According to r²SCAN + spin-orbit coupling, electrons as charge carriers in Ag₂BeSnTe₄ (space group I4̄2m, tetragonal) (remark: The undoped crystal's own electrons and holes change the coefficient by 10 μV/K or more up to 10²⁰ per cm³ at 300 K, up to 10²⁰ at 600 K and up to 10²⁰ at 900 K, and the second set's often at heavier doping and lower temperature too. Those values hang on the overlap, and on giving electrons and holes the same relaxation time. r2SCAN can close a real gap) has a Seebeck coefficient at 900 K (doping 1e+18 per cm³) of -10 μV/K, a Seebeck coefficient at 900 K (doping 1e+19 per cm³) of -13 μV/K, a Seebeck coefficient at 900 K (doping 1e+20 per cm³) of -44 μV/K and a Seebeck coefficient at 900 K (doping 1e+21 per cm³) of -82 μV/K.
At the r²SCAN + spin-orbit coupling level, electrons in BaSb2 (space group P21/m) (remark: The undoped crystal's own electrons and holes change the coefficient by 10 μV/K or more up to 10²⁰ per cm³ at 300 K, up to 10²⁰ at 600 K and up to 10²¹ at 900 K, and the second set's often at heavier doping and lower temperature too. Those values hang on the overlap, and on giving electrons and holes the same relaxation time. r2SCAN can close a real gap. HSE06 gives these bands no gap) shows a Seebeck coefficient at 900 K (doping 1e+18 per cm³) of -30 μV/K, a Seebeck coefficient at 900 K (doping 1e+19 per cm³) of -33 μV/K, a Seebeck coefficient at 900 K (doping 1e+20 per cm³) of -60 μV/K and a Seebeck coefficient at 900 K (doping 1e+21 per cm³) of -101 μV/K.
At the HSE06 + spin-orbit coupling level, electrons as charge carriers in hexagonal YGaO₃ (space group P6₃cm, hexagonal) shows a Seebeck coefficient at 900 K (doping 1e+18 per cm³) of -519 μV/K, a Seebeck coefficient at 900 K (doping 1e+19 per cm³) of -323 μV/K and a Seebeck coefficient at 900 K (doping 1e+20 per cm³) of -147 μV/K.
According to HSE06 + spin-orbit coupling, electrons in AgInHfS4 (space group Imma) has a Seebeck coefficient at 900 K (doping 1e+18 per cm³) of -530 μV/K, a Seebeck coefficient at 900 K (doping 1e+19 per cm³) of -335 μV/K, a Seebeck coefficient at 900 K (doping 1e+20 per cm³) of -166 μV/K and a Seebeck coefficient at 900 K (doping 1e+21 per cm³) of -93 μV/K.
According to r²SCAN + spin-orbit coupling, p-type transport in Bi₂Te₃ (space group C2/m, monoclinic) (remark: The undoped crystal's own electrons and holes change the coefficient by 10 μV/K or more up to 10¹⁹ per cm³ at 300 K, up to 10²⁰ at 600 K and up to 10²⁰ at 900 K, and the second set's often at heavier doping and lower temperature too. Those values, of which some even have their sign reversed, hang on the gap, and on giving electrons and holes the same relaxation time. r2SCAN usually makes a gap too narrow. HSE06 gives these bands a gap of 0.13 eV) has a Seebeck coefficient at 900 K (doping 1e+18 per cm³) of -21 μV/K, a Seebeck coefficient at 900 K (doping 1e+19 per cm³) of -10 μV/K, a Seebeck coefficient at 900 K (doping 1e+20 per cm³) of 88 μV/K and a Seebeck coefficient at 900 K (doping 1e+21 per cm³) of 106 μV/K.
At the r²SCAN + spin-orbit coupling level, p-type transport in Tm₂S₃ (space group R3̄c, rhombohedral) shows a Seebeck coefficient at 900 K (doping 1e+18 per cm³) of 757 μV/K, a Seebeck coefficient at 900 K (doping 1e+19 per cm³) of 559 μV/K, a Seebeck coefficient at 900 K (doping 1e+20 per cm³) of 364 μV/K and a Seebeck coefficient at 900 K (doping 1e+21 per cm³) of 190 μV/K.
According to HSE06 + spin-orbit coupling, electrons as charge carriers in Cs₃CdBr₅ (space group I4/mcm, tetragonal) has a Seebeck coefficient at 900 K (doping 1e+18 per cm³) of -536 μV/K, a Seebeck coefficient at 900 K (doping 1e+19 per cm³) of -340 μV/K and a Seebeck coefficient at 900 K (doping 1e+20 per cm³) of -157 μV/K.
According to r²SCAN + spin-orbit coupling, electrons as charge carriers in GaTiSbO₆ (space group P4₂nm, tetragonal) has a Seebeck coefficient at 900 K (doping 1e+18 per cm³) of -686 μV/K, a Seebeck coefficient at 900 K (doping 1e+19 per cm³) of -488 μV/K, a Seebeck coefficient at 900 K (doping 1e+20 per cm³) of -294 μV/K and a Seebeck coefficient at 900 K (doping 1e+21 per cm³) of -131 μV/K.
At the r²SCAN + spin-orbit coupling level, electrons in Ba2Ag2AsP (space group P-6m2) (remark: The undoped crystal's own electrons and holes change the coefficient by 10 μV/K or more up to 10¹⁹ per cm³ at 600 K and up to 10¹⁹ at 900 K, and the second set's often at heavier doping and lower temperature too. Those values, of which some even have their sign reversed, hang on the gap, and on giving electrons and holes the same relaxation time. r2SCAN usually makes a gap too narrow. HSE06 gives these bands a gap of 0.74 eV) shows a Seebeck coefficient at 900 K (doping 1e+18 per cm³) of 81 μV/K, a Seebeck coefficient at 900 K (doping 1e+19 per cm³) of -172 μV/K, a Seebeck coefficient at 900 K (doping 1e+20 per cm³) of -335 μV/K and a Seebeck coefficient at 900 K (doping 1e+21 per cm³) of -165 μV/K.
At the HSE06 + spin-orbit coupling level, electrons as charge carriers in HgInPSe (space group R3m, rhombohedral) shows a Seebeck coefficient at 900 K (doping 1e+18 per cm³) of -264 μV/K and a Seebeck coefficient at 900 K (doping 1e+19 per cm³) of -129 μV/K.
At the HSE06 + spin-orbit coupling level, p-type transport in tetragonal SrTiO₃ (space group I4/mcm, tetragonal) shows a Seebeck coefficient at 900 K (doping 1e+18 per cm³) of 844 μV/K, a Seebeck coefficient at 900 K (doping 1e+19 per cm³) of 645 μV/K, a Seebeck coefficient at 900 K (doping 1e+20 per cm³) of 447 μV/K and a Seebeck coefficient at 900 K (doping 1e+21 per cm³) of 251 μV/K.
According to r²SCAN + spin-orbit coupling, electrons as charge carriers in ordered Sc₀.₁₂₅Al₀.₈₇₅N (space group Cm, monoclinic) has a Seebeck coefficient at 900 K (doping 1e+18 per cm³) of -546 μV/K, a Seebeck coefficient at 900 K (doping 1e+19 per cm³) of -353 μV/K, a Seebeck coefficient at 900 K (doping 1e+20 per cm³) of -195 μV/K and a Seebeck coefficient at 900 K (doping 1e+21 per cm³) of -104 μV/K.
According to r²SCAN + spin-orbit coupling, electrons as charge carriers in NaGaH₃BP₂O₁₀ (space group C2/c, monoclinic) has a Seebeck coefficient at 900 K (doping 1e+18 per cm³) of -554 μV/K, a Seebeck coefficient at 900 K (doping 1e+19 per cm³) of -358 μV/K and a Seebeck coefficient at 900 K (doping 1e+20 per cm³) of -174 μV/K.
At the HSE06 + spin-orbit coupling level, p-type transport in NaTaN₂ (space group R3̄m, rhombohedral) shows a Seebeck coefficient at 900 K (doping 1e+18 per cm³) of 665 μV/K, a Seebeck coefficient at 900 K (doping 1e+19 per cm³) of 468 μV/K, a Seebeck coefficient at 900 K (doping 1e+20 per cm³) of 281 μV/K and a Seebeck coefficient at 900 K (doping 1e+21 per cm³) of 148 μV/K.
At the r²SCAN + spin-orbit coupling level, electrons as charge carriers in C₁₀H₈AgClN₂ (space group C2/c, monoclinic) (remark: The undoped crystal's own electrons and holes change the coefficient by 10 μV/K or more up to 10¹⁸ per cm³ at 900 K, and the second set's often at heavier doping and lower temperature too. Those values hang on the gap, and on giving electrons and holes the same relaxation time. r2SCAN usually makes a gap too narrow. HSE06 gives these bands a gap of 2.67 eV; The electrons are so heavy that they may hop rather than move in bands, which the calculation assumes) shows a Seebeck coefficient at 900 K (doping 1e+18 per cm³) of -727 μV/K, a Seebeck coefficient at 900 K (doping 1e+19 per cm³) of -597 μV/K, a Seebeck coefficient at 900 K (doping 1e+20 per cm³) of -399 μV/K and a Seebeck coefficient at 900 K (doping 1e+21 per cm³) of -194 μV/K.
According to HSE06 + spin-orbit coupling, p-type transport in CaLaCuSe₂S (space group Cmcm, orthorhombic) has a Seebeck coefficient at 900 K (doping 1e+18 per cm³) of 720 μV/K, a Seebeck coefficient at 900 K (doping 1e+19 per cm³) of 522 μV/K, a Seebeck coefficient at 900 K (doping 1e+20 per cm³) of 330 μV/K and a Seebeck coefficient at 900 K (doping 1e+21 per cm³) of 167 μV/K.
At the r²SCAN + spin-orbit coupling level, electrons as charge carriers in Ba₂LaSbO₆ (space group C2/m, monoclinic) shows a Seebeck coefficient at 900 K (doping 1e+18 per cm³) of -662 μV/K, a Seebeck coefficient at 900 K (doping 1e+19 per cm³) of -465 μV/K, a Seebeck coefficient at 900 K (doping 1e+20 per cm³) of -279 μV/K and a Seebeck coefficient at 900 K (doping 1e+21 per cm³) of -126 μV/K.
According to HSE06 + spin-orbit coupling, electrons in CaTi4O9 (space group P4/n) has a Seebeck coefficient at 900 K (doping 1e+18 per cm³) of -714 μV/K, a Seebeck coefficient at 900 K (doping 1e+19 per cm³) of -516 μV/K, a Seebeck coefficient at 900 K (doping 1e+20 per cm³) of -317 μV/K and a Seebeck coefficient at 900 K (doping 1e+21 per cm³) of -123 μV/K.
At the HSE06 + spin-orbit coupling level, electrons as charge carriers in CaSnF₆ (space group R3̄, rhombohedral) shows a Seebeck coefficient at 900 K (doping 1e+18 per cm³) of -593 μV/K, a Seebeck coefficient at 900 K (doping 1e+19 per cm³) of -396 μV/K, a Seebeck coefficient at 900 K (doping 1e+20 per cm³) of -206 μV/K and a Seebeck coefficient at 900 K (doping 1e+21 per cm³) of -65 μV/K.
According to r²SCAN + spin-orbit coupling, electrons in Li6TeO6 (space group R-3) has a Seebeck coefficient at 900 K (doping 1e+18 per cm³) of -572 μV/K, a Seebeck coefficient at 900 K (doping 1e+19 per cm³) of -375 μV/K and a Seebeck coefficient at 900 K (doping 1e+20 per cm³) of -188 μV/K.
At the r²SCAN + spin-orbit coupling level, electrons as charge carriers in CuAu-ordered In₀.₅Al₀.₅As (space group P4̄m2, tetragonal) shows a Seebeck coefficient at 900 K (doping 1e+18 per cm³) of -376 μV/K, a Seebeck coefficient at 900 K (doping 1e+19 per cm³) of -206 μV/K and a Seebeck coefficient at 900 K (doping 1e+20 per cm³) of -148 μV/K.
At the HSE06 + spin-orbit coupling level, electrons as charge carriers in SrYO(BO₃) (space group Pnma, orthorhombic) shows a Seebeck coefficient at 900 K (doping 1e+18 per cm³) of -570 μV/K, a Seebeck coefficient at 900 K (doping 1e+19 per cm³) of -373 μV/K, a Seebeck coefficient at 900 K (doping 1e+20 per cm³) of -190 μV/K and a Seebeck coefficient at 900 K (doping 1e+21 per cm³) of -78 μV/K.
At the HSE06 + spin-orbit coupling level, p-type transport in ordered Mg₀.₅Cd₀.₅S (space group R3m, rhombohedral) shows a Seebeck coefficient at 900 K (doping 1e+18 per cm³) of 737 μV/K, a Seebeck coefficient at 900 K (doping 1e+19 per cm³) of 539 μV/K, a Seebeck coefficient at 900 K (doping 1e+20 per cm³) of 342 μV/K and a Seebeck coefficient at 900 K (doping 1e+21 per cm³) of 160 μV/K.
At the r²SCAN + spin-orbit coupling level, p-type transport in Na₂Sn(OH)₆ (space group R3̄, rhombohedral) (remark: The holes are so heavy that they may hop rather than move in bands, which the calculation assumes) shows a Seebeck coefficient at 900 K (doping 1e+18 per cm³) of 863 μV/K, a Seebeck coefficient at 900 K (doping 1e+19 per cm³) of 665 μV/K, a Seebeck coefficient at 900 K (doping 1e+20 per cm³) of 466 μV/K and a Seebeck coefficient at 900 K (doping 1e+21 per cm³) of 267 μV/K.